Hf3Fe8Ir in R3m by DFT-r2SCAN -> average volume per atom 14 A^3/atom
BaGa4Al3 in P4/mmm by DFT-r2SCAN -> bulk resistivity times mean free path along the axis where the product is largest 59.5 ×10⁻¹⁶ Ω m²
Hf3Pd2ZnAl3 in P-62m by DFT-r2SCAN -> ε2 at 3 eV excluding the intraband (Drude) term 13, ε2 at 5 eV excluding the intraband (Drude) term 11
Ni-Pt-Cu compound Ni2Pt3Cu in P4/mmm by DFT-r2SCAN -> CIELAB lightness L* 85, CIELAB a* (+ red, − green) 2, CIELAB b* 3, CIE 1976 a,b chroma 4
Ca-Pt-Pd-Al compound Ca2Pt3PdAl4 in P-4m2 by r2SCAN+SOC -> D(E) averaged from about 0.4 eV below to about 0.4 eV above EF 0.453 states/eV per atom
pyrochlore Y2Rh2O7 by DFT-r2SCAN -> 4d-projected electron count per Y site in the occupied bands 1.1, occupied Y 4d band center relative to the Fermi level -4.02 eV, 4d-projected electron count per Rh site in the occupied bands 6.9, occupied Rh 4d band center relative to the Fermi level -3.14 eV, 2p-projected electron count per O site in the occupied bands 4.9, occupied O 2p band center relative to the Fermi level -3.63 eV
F-43m AgI(110) on I-42d ZnSnSb2(110) by r2SCAN+rVV10 (remark: not checked against measurements) -> valence band offset (AgI relative to ZnSnSb2) -0.91 eV, conduction band offset (AgI relative to ZnSnSb2) 0.58 eV
FrBaPSe4 in P21/m by r2SCAN+rVV10 -> mean Bader atomic volume of francium 43.6 Å³, mean Bader atomic volume of barium 27.2 Å³, mean Bader atomic volume of phosphorus 14.5 Å³, mean Bader atomic volume of selenium 36.8 Å³
Ti-W-Fe compound Ti2W13Fe in R-3m, double counting: fixed, bands: pbesol, kelvin: 600 by PBEsol+DMFT at 600 K with a fixed double counting, paramagnetic -> band gap of the paramagnetic state from DMFT 0.0 eV, mass enhancement m*/m from DFT+DMFT 1.23, γ per formula unit (DMFT) 31.6 mJ/(mol K²), largest PM-state long-lived site magnetic moment along one axis calculated with DMFT 0.78 μ_B, largest unscreened (instantaneous) local moment along one axis within DMFT 1.95 μ_B
Ag2CuSbSe4 in I-42m, holes by r2SCAN + SOC (remark: The undoped crystal's own electrons and holes change the coefficient by 10 μV/K or more up to 10²⁰ per cm³ at 300 K, up to 10²¹ at 600 K and up to 10²¹ at 900 K, and the second set's often at heavier doping and lower temperature too. Those values hang on the overlap, and on giving electrons and holes the same relaxation time. r2SCAN can close a real gap) -> thermopower S with 1e+18 carriers/cm³ at 900 K 12 uV/K, thermopower S with 1e+19 carriers/cm³ at 900 K 13 uV/K, thermopower S with 1e+20 carriers/cm³ at 900 K 24 uV/K, thermopower S with 1e+21 carriers/cm³ at 900 K 80 uV/K
Sc-Co-Zn compound Sc4CoZn3 in P4/mmm by DFT-r2SCAN -> B0 86 GPa
Zn2AlSb(OH)12 in P-3 by r2SCAN+rVV10 -> energy above the ground-state hull 4 meV atom⁻¹, E_coh per atom 4.02 eV/atom, density 3.31 g/cm³, heat of formation with spin-orbit effects included -1.440 eV/atom
Pr-Ni compound Pr5Ni19 in R-3m by DFT-r2SCAN -> bulk resistivity times mean free path along the axis where the product is largest 27.3 ×10⁻¹⁶ Ω m², spin polarization of the current 8 %
hexagonal LiZnSb in P63mc by PET-OMat-S+D3(BJ) (machine-learned potential) -> average volume per atom 20 A^3/atom
La5GeBi4 in I4/m by r2SCAN+rVV10 -> germanium electric field gradient (Vzz) 2.76 ×10²¹ V/m², quadrupole asymmetry parameter for germanium 0.00, Ge quadrupolar coupling constant CQ (absolute value) 13.1 MHz, highest NQR transition frequency for Ge 2.18 MHz, bismuth electric field gradient (Vzz) 5.58 ×10²¹ V/m², quadrupole asymmetry parameter for bismuth 0.06
Li2Al2Si4O11(OH)2·H2O in P1 by DFT-r2SCAN -> shear elastic modulus 35.6 GPa, Young's modulus 86.3 GPa, ν 0.21, density 2.33 g/cm³, bulk modulus under hydrostatic loading 48.5 GPa, Ranganathan–Ostoja-Starzewski anisotropy index 1.1; vs observed: density = 2.28 g/cm³ (bikitaite, calculated from X-ray cell)